First-principles data

* YBi2ScO6 (yttrium bismuth scandium oxide) (P1): HSE06 (remark: doubtful: it includes the strain energy of another functional's geometry) ΔE_mix vs. R-3 Y3ScO6 and R-3 Bi3ScO6 17.07 meV per atom